Simulation summary

[r²SCAN+rVV10] Be5PoTe4 (space group #82), temperature: 300: largest principal value of the r2SCAN BTE lattice thermal conductivity tensor at 300 K = 33.95 W/m-K, isotopically pure average lattice thermal conductivity at 300 K (r2SCAN, BTE) = 46.82 W/m-K, four-phonon scattering fraction for heat-carrying modes at 300 K from the Boltzmann transport equation with r2SCAN = 7.8 %, mean free path above which phonons carry half of the heat at 300 K (Boltzmann transport, r²SCAN) = 167.4 nm, κ_ph,a (300 K, r2SCAN BTE) = 33.62 W/m-K, κ_L along b at 300 K (r2SCAN, phonon BTE) = 33.62 W/m-K
[DFT-HSE06] KTP-type rubidium titanyl arsenate: theoretical energy band gap = 5.02 eV
[DFT-HSE06] Pb2Cd2SnS5 (space group I4mm), +0.5% biaxial strain in the (110) plane: lattice parameter a = 4.106 Å, unit cell dimension c = 28.93 Å, crystallographic density D_x = 6.253 g/cm3, avg. NN distance r_NN = 2.666 Å, minimum first-shell distance around Sn = 2.617 Å, longest center-to-vertex distance in the Sn coordination polyhedron = 3.625 Å
[r²SCAN with HSE06 band edges] orthorhombic barium fluoride, Sr dopant on a Ba site, in the growth limit that most favours this defect (remark: further charges may be stable): E_form (E_F at midgap) = 0.18 eV
[r²SCAN with HSE06 band edges] La2MgNiO6 (space group #148), Li dopant on a Mg site, in the growth limit that most favours this defect: formation energy in the +1 charge state with the Fermi level at the valence band maximum = 1.11 eV, formation energy in the 0 charge state with the Fermi level at the valence band maximum = 1.45 eV, formation energy in the -1 charge state with the Fermi level at the valence band maximum = 1.81 eV
[DFT-PBEsol] SnGePb (space group #156): N(E) within ~0.4 eV of E_F = 0.334 states/eV per atom
[DFT-r2SCAN] Mg2Au2In (space group #127): g(E_F) = 0.27 per eV per atom
[DFT-r2SCAN] SrIr2Sn2 (space group I4/mmm): free-carrier plasma frequency = 3.89 eV, square root of the mean-square Fermi velocity = 6.86 ×10⁵ m/s, figure of merit ρ_0λ = 23.2 ×10⁻¹⁶ Ω m², lowest free-carrier plasma energy = 3.32 eV, max. plasma freq. = 4.82 eV, ρλ along the most favorable axis = 17.1 ×10⁻¹⁶ Ω m²